DFT results

Formula & Symmetry & Method & Unit-cell volume [Å³] & Number of atoms in the cell \\
\hline
HgZnSn2Bi4 & I-4 & DFT-LDA & 552.4 & 16 \\